Computed values

* BAlAs2 [Pmm2], (001)-plane biaxial strain: +3%, cell clamped out of plane: DFT (PBEsol) lowest q = 0 optical phonon frequency ν_opt (minus sign if imaginary) 74.65 cm^-1